Task: estimate the PBEsol result for Ni₅Si (Pmmn) (spins ferromagnetic).
Answer: density of states within about 0.4 eV of the Fermi level 1.245 states/eV per atom, spin polarisation near the Fermi level -4.22 % and largest spin moment on one atom 0.060 μB

Q: What does r2SCAN+SOC give for electrons in MgCd4S5 (I-4)?
A: The Seebeck coefficient at 600 K (doping 1e+18 per cm³) is -378 μV/K, the Seebeck coefficient at 600 K (doping 1e+19 per cm³) is -190 μV/K and the Seebeck coefficient at 600 K (doping 1e+20 per cm³) is -61 μV/K.